First-principles data

Formula & Space group & Functional & Work of adhesion to Ag(111) (r2SCAN+rVV10) [J/m²] & Interface energy with Ag(111) (r2SCAN+rVV10) [J/m²] & Wetting ratio W$_{ad}$/2γ with Ag(111) (r²SCAN+rVV10) \\
\hline
CaC$_{4}$O$_{4}$ (calcium squarate) & I4$_{1}$/amd, tetragonal & r2SCAN+rVV10 & 0.43 & 1.12 & 0.18 \\